DFT results

Task: estimate the r2SCAN+rVV10 result for LaY2ScSb4 (P2/m).
Answer: electric field gradient V$_{zz}$ at La 0.77 ×10²¹ V/m², η of the EFG at La 0.83, unsigned quadrupole coupling constant (QCC) of La 3.83 MHz, max. NQR freq. (La) 0.759 MHz, electric field gradient V$_{zz}$ at Sc -0.24 ×10²¹ V/m² and η of the EFG at Sc 0.37